Compound & Space group & System & Functional & Mean IS (vs. metallic Ir) [mm/s] \\
\hline
tetragonal Ir$_{6}$CoCr & P4/mmm, tetragonal & 193Ir Mössbauer parameters & r²SCAN & 0.55 \\
tetragonal Ir$_{4}$MnTi$_{5}$ & P4/mmm, tetragonal & 193Ir Mössbauer parameters & r²SCAN & 1.27 \\
tetragonal In$_{5}$PdIr$_{4}$ & P4/mmm, tetragonal & 193Ir Mössbauer parameters & r²SCAN & -1.36 \\
orthorhombic PdIr$_{5}$Y$_{6}$ & Immm, orthorhombic & 193Ir Mössbauer parameters & r²SCAN & 1.53 \\
orthorhombic Ir$_{3}$Sr$_{2}$Sb$_{4}$ & Fmmm, orthorhombic & 193Ir Mössbauer parameters & r²SCAN & -0.98 \\
tetragonal Ga$_{3}$Ir$_{4}$MnLa$_{2}$ & P$\bar{4}$m2, tetragonal & 193Ir Mössbauer parameters & r²SCAN & 0.65 \\
orthorhombic ZnIr$_{3}$Mg$_{2}$Y$_{3}$ & Amm2, orthorhombic & 193Ir Mössbauer parameters & r²SCAN & 2.01 \\